When Ba4Au3 (C2/m) is calculated with PET-OMat-S (machine-learned potential), the unit cell volume is 611.1 Å³ and the number of atoms in the cell is 14. We ran r2SCAN+rVV10 on Sn<sub>2</sub>TaF<sub>9</sub> (P-3m1) and found that its unit cell volume (Z = 1) is 204.2 Å³ and its volume per atom is 17.02 Å³.